{"compound": "W2P", "space_group": "No. 129", "method": "LDA", "net magnetic moment [μB per formula unit]": 0.00}
{"compound": "BaSr6Ca6", "space_group": "No. 191", "method": "r2SCAN", "net magnetic moment [μB/formula unit]": 0.00}
{"compound": "ScIn3Se6", "space_group": "No. 166", "method": "r2SCAN+rVV10", "magnetic moment [μB/formula unit]": 0.00}
{"compound": "defect chalcopyrite MnGa2S4", "method": "MGGAC", "remark": "other calculations of this phase find no net moment", "total magnetic moment per formula unit [μB]": 5.00}
{"compound": "Cu2TaAl", "space_group": "No. 8", "method": "r2SCAN", "total spin moment [μB/formula unit]": 0.00}
{"compound": "Sc2CrZrGe4Se12", "space_group": "No. 5", "method": "r2SCAN+rVV10", "remark": "the magnetic order is undecided", "total magnetic moment per formula unit [μB]": 0.00}
{"compound": "CsBa2YPa2O9", "space_group": "No. 164", "method": "r2SCAN", "net moment per formula unit [μB]": 0.00}
{"compound": "LaMnCoGe", "space_group": "R3m", "method": "PBEsol", "remark": "another spin order may be lower", "total magnetic moment per formula unit [μB]": 2.67}
{"compound": "LiIn2AsTeSe", "space_group": "No. 115", "method": "r2SCAN+rVV10", "net moment [μB/formula unit]": 0.00}
{"compound": "Cs4RhO4", "space_group": "No. 87", "method": "SCAN+rVV10", "remark": "not the ground state", "magnetic moment [μB/formula unit]": 3.00}
{"compound": "Ba7Ag8C32", "space_group": "No. 47", "method": "r2SCAN+rVV10", "total spin moment per formula unit [μB]": 0.00}
{"compound": "NpS2", "space_group": "No. 129", "method": "HSE06", "remark": "another spin order may be lower", "net magnetic moment [μB per formula unit]": 3.85}
{"compound": "HfZr3Os3Si2", "space_group": "No. 189", "method": "r2SCAN", "magnetic moment per formula unit [μB]": 0.00}
{"compound": "SrFe2As2", "space_group": "No. 139", "method": "r2SCAN", "net magnetic moment [μB/formula unit]": 0.00}
{"compound": "Mg15HgZn8Se16S8", "space_group": "No. 1", "method": "r2SCANh", "net moment [μB/formula unit]": 0.00}
{"compound": "Ba6Ag3N", "space_group": "No. 14", "method": "r2SCAN", "magnetic moment [μB per formula unit]": 0.4}
{"compound": "BaEu3Ti4O10", "space_group": "No. 139", "method": "PBEsol", "remark": "another spin order may be lower", "magnetic moment [μB per formula unit]": 20.29}
{"compound": "Zr8Zn24H", "space_group": "P4/mmm", "method": "r2SCAN", "net magnetic moment [μB/formula unit]": 0.00}
{"compound": "Bi4MoTeO12", "space_group": "No. 4", "method": "r2SCAN", "net magnetic moment [μB per formula unit]": 0.00}
{"compound": "GaAsHCl", "space_group": "No. 156", "method": "r2SCAN+rVV10", "magnetic moment per formula unit [μB]": 0.00}
{"compound": "Gd2Pd2Sn", "space_group": "No. 127", "method": "PBE+U", "remark": "other calculations of this phase find no net moment", "total magnetic moment [μB per formula unit]": 14.61}
{"compound": "Tm5Pd2Tl", "space_group": "P4/mmm", "method": "r2SCAN", "remark": "4f moments left out", "magnetic moment [μB/formula unit]": 0.00}
{"compound": "AlCoAg14", "space_group": "Cmmm", "method": "HSE12s", "remark": "another spin order may be lower", "total spin moment [μB per formula unit]": 2.03}
{"compound": "BaS2O7", "space_group": "No. 13", "method": "r2SCAN", "net magnetic moment per f.u. [μ_B]": 0.00}